Computed values

Formula & Space group & Theory & Result \\
\hline
trigonal Sr$_{2}$Bi$_{2}$Se$_{5}$ & No. 164 & vdW-DF-cx & unit cell volume 262.2 Å³; number of atoms in the cell 9; volume per atom 29.13 Å³ \\
monoclinic Ca$_{2}$Ir$_{2}$Ge & No. 15 & r²SCAN & unit cell volume (20 atoms) 415.0 Å³ \\